1. Ta4CaO11 (P6_322, no. 182): rev-vdW-DF2 unit cell volume 415.7 Å³, number of atoms in the cell 32, volume per atom 12.99 Å³
2. Pd3Cu2 (R-3m): hybrid DFT (HSE06) volume of the conventional unit cell (hexagonal axes, Z = 3) 208.2 Å³
3. HgKRbTe (F-43m, no. 216): PET-OMat-S (machine-learned potential) volume of the unit cell (16 atoms) 632.4 Å³, volume per atom 39.52 Å³
4. AlGaLa2O6 (C2/m, no. 12): DFT (r2SCAN) unit-cell volume 226.8 Å³, number of atoms in the cell 20
5. antifluorite sodium telluride: PET-OMat-S (machine-learned potential) conventional cell volume (12 atoms) 394.7 Å³
6. Au3AgGeSb3 (Pm-3m, no. 221): DFT-PBEsol unit cell volume 175.0 Å³, number of formula units Z 1
7. BeAu2 (I4/mmm, no. 139): DFT (r2SCAN) unit-cell volume 86.04 Å³, number of formula units Z 2, volume per atom 14.34 Å³
8. indium monosulfide (P6_3/mmc, no. 194): SevenNet-l3i5+D3(BJ) (machine-learned potential) unit-cell volume 211.9 Å³, number of formula units Z 4